First-principles data

r2SCAN meta-GGA gives tetragonal VNbB in I4/mmm an average imaginary part of the interband relative permittivity (800–2500 nm) of 37.
r²SCAN+rVV10 gives tetragonal PtCs$_{5}$O$_{2}$Se in P4/mmm an occupation n_4p per Se atom of 5.3 and a mean energy of the filled selenium 4p states measured from the valence band edge of -1.82 eV.
HSE06 hybrid DFT gives Gd3Sc5O12 in Ia-3d a calculated band gap of 5.5 eV.
r²SCAN+rVV10 shifted to the HSE06 gap predicts that trigonal ThLiKBr$_{6}$ in P$\bar{3}$1c has a direct absorption onset at α = 1 μm⁻¹ of 5.66 eV, a calculated E$_{onset}$ − E$_{g}$ of 0.04 eV, a direct absorption onset at α = 10 μm⁻¹ of 5.80 eV, an α$_{direct}$ at λ = 589 nm of 0.00 per μm and an ideal solar cell efficiency η (thickness L = 0.5 μm, direct absorption) of 0.0 %.